Calculated properties

1. AgCu in P21/m: PET-OMat-S (machine-learned potential) mean atomic volume 14.8 Å3/atom
2. TiNb4In in C2/m: r2SCAN heat of formation -0.01 eV atom⁻¹
3. NdOCl in P4/nmm, O on Cl's site: r2SCAN with HSE06 band edges ZPL energy for electron capture by the 0 charge state 3.63 eV, lattice relaxation energy for electron capture by the 0 charge state 1.27 eV, mean phonon energy ħω for electron capture at q = 0 37 meV, lower-bound Huang-Rhys factor for capture of an electron by the defect with charge 0 34.2, photoluminescence peak energy for radiative recombination of a conduction-band electron with the defect in charge state 0 2.36 eV
4. ScHfRh2 in Fm-3m: r2SCAN volume-normalised absorption cross-section of a small spherical particle in water over 400–700 nm 20 μm²/μm³, volume-normalised absorption cross-section of a small spherical particle in water over 700–1350 nm 8.7 μm²/μm³
5. CaSc2Zr3N6 in C2/m: r2SCAN Sc 3d orbital occupancy per atom 1.5, band center ε_3d − E_F of occupied Sc states -3.81 eV, Zr 4d orbital occupancy per atom 2.2, band center ε_4d − E_F of occupied Zr states -4.37 eV, N 2p orbital occupancy per atom 4.3, band center ε_2p − E_F of occupied N states -4.30 eV
6. alpha-Mg3Bi2 in P-3m1, (10-11) surface plane, top layer Mg, then Bi, from the bulk band edges: HSE06 surface ionisation energy 3.65 eV
7. AgPdTe2 in Pmma: r2SCAN average Ag Bader charge 0.17 e, average Pd Bader charge -0.09 e, average Te Bader charge -0.04 e
8. PtSi–AlGaSb2 (110) interface: r2SCAN interface energy 0.20 J/m^2
9. ScGaN2 in Pmc21: r2SCAN total magnetic moment per atom 0.00 μB/atom
10. RbSmO2 in R-3m, electrons: r2SCAN + spin-orbit coupling Seebeck coefficient (1e+18 cm⁻³ doping, 600 K) -622 μV/K, Seebeck coefficient (1e+19 cm⁻³ doping, 600 K) -424 μV/K, Seebeck coefficient (1e+20 cm⁻³ doping, 600 K) -232 μV/K, Seebeck coefficient (1e+21 cm⁻³ doping, 600 K) -79 μV/K
11. ordered Ge0.4375Si0.5625 in Pm: r2SCAN + spin-orbit coupling (remark: The undoped crystal's own electrons and holes change the coefficient by 10 μV/K or more up to 10¹⁸ per cm³ at 600 K and up to 10¹⁹ at 900 K, and the second set's often at heavier doping and lower temperature too. Those values hang on the gap, and on giving electrons and holes the same relaxation time. r2SCAN usually makes a gap too narrow. HSE06 gives these bands a gap of 0.95 eV) intrinsic S at 300 K -16 μV/K, intrinsic S at 600 K -3 μV/K, intrinsic S at 900 K 7 μV/K
12. Ag2HgGeSe2S2 in C2: r2SCAN+rVV10 and r2SCAN ⟨ε_∞⟩ 8.83